| formula | symmetry | case | functional | remark | result |
|---|---|---|---|---|---|
| Nb3Fe8Ir | P3m1, trigonal | - | r²SCAN | - | ΔE_f -0.07 eV atom⁻¹ |
| cubic TiN(100) on cubic Ag2O(100) | - | - | r2SCAN+rVV10 with HSE06 band edges | this method failed a lab check: a barrier's change between two metals on one substrate | Φ_Bn -0.0213 eV; Φ_Bp 1.05 eV |
| Bi14O16(SeO4)5 | C2, monoclinic | N dopant on an O site, site 4c at 0.19 0.76 0.95, in equilibrium with the phases into which the crystal would decompose | r2SCAN with HSE06 band edges | - | E_f(q = +1, E_F = E_VBM) 3.92 eV; E_f(q = 0, E_F = E_VBM) 5.05 eV; E_f(q = -1, E_F = E_VBM) 6.28 eV |
| InPO4 | Cmmm, orthorhombic | +5.4% shear strain between [010] and [100] | r²SCAN | without LO-TO splitting | highest phonon wavenumber at q = 0 (without LO–TO splitting) 870 cm-1 |